C30H30N2O16Y2 in No. 2
functional: r2SCAN+rVV10 shifted to the HSE06 gap
refractive index in the long-wavelength limit: 1.72
ε∞: 2.95
589 nm refractive index: 1.76
long-wavelength birefringence: 0.059
birefringence at 589 nm: 0.067
reciprocal dispersive power: 24